Computed values

Task: estimate the PBEsol result for ordered Na1.5Li1.5Sb in P-6m2.
Answer: hole eff. mass (directional harmonic avg.) 0.316 m_0, G_VRH 12.81 GPa, isotropic Young's modulus in the Voigt–Reuss–Hill (VRH) scheme 32.66 GPa, highest Γ-point phonon frequency of the simulation cell 312.8 cm^-1, isotropic Poisson ratio (VRH) 0.275 and polycrystalline longitudinal sound velocity 3.819 km/s